Within DFT (r2SCAN), triclinic MoLa2O6 in P-1 is found to have a D_calc of 5.90 g/cc, an energy relative to the most stable decomposition products of 293 meV/atom and an E_coh of 6.28 eV per atom.
Within DFT (r2SCAN), monoclinic CuTi4O2 in C2/m is found to have a D_calc of 5.52 g/cc, an energy relative to the most stable decomposition products of 191 meV/atom, an E_coh of 5.57 eV per atom and a total DOS at the Fermi energy of 0.56 per eV per atom.
rhombohedral Cd2YAsO6 in R3 was studied in hybrid DFT (HSE06), where its D_calc equals 6.683 g/cc, its average nearest-neighbor distance ⟨d_NN⟩ equals 1.951 angstrom, its cell length a equals 5.456 angstrom, its c lattice constant equals 14.01 angstrom and its average of the 6 shortest interatomic distances from the As site equals 1.843 angstrom.
Within r²SCAN+U+rVV10, orthorhombic SnHfCoO6 in P21212 is found to have a D_calc of 7.58 g/cc and an energy relative to the most stable decomposition products of 89 meV/atom.
Within r²SCAN+rVV10, non-crystalline germanium-antimony-selenium (47 at.% Ge, 15 at.% Sb and 38 at.% Se) (remark: a learned potential made the glass) is found to have a material density of 5.062 g/cc, an elastic modulus of 36.007 GPa, a mean coordination number ⟨r⟩ of 3.137, a bond length averaged over all bonds of 2.537 angstrom and an energy of formation from the elements of -0.044 eV per atom.
non-crystalline Ta14.9Ti11.1La5.7O68.2 was studied in r²SCAN+rVV10 (remark: a learned potential made the glass), where its material density equals 6.359 g/cc, its elastic modulus equals 89.128 GPa, its average cation CN equals 5.979, its bond length averaged over all bonds equals 2.087 angstrom and its energy of formation from the elements equals -3.272 eV per atom.
Within DFT (r2SCAN), tetragonal Al2Ir3Ti in P4/mmm is found to have a D_calc of 13.48 g/cc, an energy relative to the most stable decomposition products of 32 meV/atom, an E_coh of 6.57 eV per atom and a total DOS at the Fermi energy of 0.31 per eV per atom.
monoclinic Nb5TaC3Se6 in Cm was studied in r²SCAN+D3(BJ), where its D_calc equals 7.391 g/cc, its average nearest-neighbor distance ⟨d_NN⟩ equals 2.383 angstrom, its cell length a equals 5.753 angstrom, its b equals 9.966 angstrom, its c lattice constant equals 9.256 angstrom and its β (conventional cell) equals 102.0 degrees.